First-principles data

| Compound | Theory | Remark | Result |
|---|---|---|---|
| glassy Te-Si-Sb (37 at.% Si and 20 at.% Sb, balance Te) | r2SCAN+rVV10 | a learned potential made the glass; this method failed its lab check; its conductivities tend to be low | Allen–Feldman thermal conductivity κ_AF at T = 100 K 0.117 W/m·K; Allen–Feldman thermal conductivity κ_AF at T = 150 K 0.123 W/m·K; Allen–Feldman thermal conductivity κ_AF at T = 200 K 0.126 W/m·K; Allen–Feldman thermal conductivity κ_AF at T = 250 K 0.128 W/m·K; Allen–Feldman thermal conductivity κ_AF at T = 400 K 0.129 W/m·K; Allen–Feldman thermal conductivity κ_AF at T = 500 K 0.130 W/m·K |
| glassy silicon niobium germanium oxide (Nb/(Si+Nb+Ge) = 0.32, Ge/(Si+Nb+Ge) = 0.26) | r2SCAN+rVV10 | a learned potential made the glass; the cells have voids; this method failed its lab check; its conductivities tend to be low | Allen–Feldman thermal conductivity κ_AF at T = 600 K 0.760 W/m·K |
| glassy Ge-Te-Si (39 at.% Te and 11 at.% Si, balance Ge) | r2SCAN+rVV10 | a learned potential made the glass; this method failed its lab check; its conductivities tend to be low | Allen–Feldman thermal conductivity κ_AF at T = 600 K 0.179 W/m·K |
| amorphous Zn74Mg15Zr11 oxide | r2SCAN+rVV10 | a learned potential made the glass; this method failed its lab check; its conductivities tend to be low | Allen–Feldman thermal conductivity κ_AF at T = 600 K 0.928 W/m·K |